DFT results

According to r²SCAN, cubic intermetallic ZrNiPdGa (space group F-43m) has a N(E<sub>F</sub>) of 0.72 per eV per atom.
At the r²SCAN level, monoclinic Y<sub>3</sub>Ag<sub>4</sub>MnS<sub>8</sub> (yttrium silver manganese sulfide) (space group C2/m) shows a spontaneous magnetization of 0.14 T.
At the LDA level, Cu2BiMnSe4 (space group I-42m) shows a magnetization M of 0.50 μB/atom.
At the r2SCAN shifted to the HSE06 gap + SOC level, orthorhombic LuBiO<sub>3</sub> (lutetium bismuth oxide) (space group Pnma) shows a refractive index n<sub>a</sub> at 589 nm of 2.38, a b-axis refractive index at 589 nm of 2.43 and a refractive index for 589 nm light polarised parallel to the c-axis of 2.47.
At the r²SCAN level, MgTa2O6 (space group Pmn21) shows a ΔH<sub>f</sub> of -3.06 eV atom⁻¹.
At the r2SCAN with HSE06 band edges level, Sb<sub>Sn</sub> in pabstite (BaO<sub>9</sub>Si<sub>3</sub>Sn) (at the defect's most favorable μ limit) shows a formation energy E<sub>f</sub> of the defect with charge +1 for a Fermi level at the top of the valence band of -3.38 eV and a formation energy E<sub>f</sub> of the defect with charge -1 for a Fermi level at the top of the valence band of 5.33 eV.
At the r2SCAN+rVV10 level, Sr3In2P4 (space group C2/c) shows a C11 of 98.1 GPa, a C12 of 24.9 GPa, a C13 of 38.2 GPa, a C22 of 120 GPa, a C23 of 29.1 GPa and a C33 of 71.1 GPa.
According to GFN1-xTB (tight binding), tetragonal B<sub>3</sub>N<sub>4</sub>Sc (space group P-4m2) (lattice fixed to that of AlB<sub>3</sub>N<sub>4</sub>) has a lowest optical-branch frequency at the BZ center (negative for an imaginary mode) of 173.0 cm⁻¹.
At the r2SCAN+rVV10 level, triclinic La<sub>2</sub>ZnNiS<sub>6</sub> (lanthanum zinc nickel sulfide) (space group P-1) shows a ΔH<sub>f</sub> of -1.53 eV atom⁻¹.
At the r2SCAN+rVV10 level, LiNpSbS4 (space group Imma) shows a valence-band separation E<sub>v1</sub> − E<sub>v2</sub> within the VBM spin channel of 0.31 eV.
At the r2SCAN+U level, Rb2KNiF6 (space group I4/mmm) shows an energy above the hull (EAH) of 0.0 meV/atom and a ρ of 3.83 g/cc.
At the r²SCAN level, CrZn12 (space group I4/mmm) shows a principal EFG component V<sub>zz</sub> at the Cr site of 0.35 ×10²¹ V/m², a (V<sub>xx</sub> − V<sub>yy</sub>)/V<sub>zz</sub> at the Cr site of 0.00, a magnitude of the Cr quadrupole coupling constant of 1.26 MHz and a highest pure quadrupole resonance frequency of chromium of 0.632 MHz.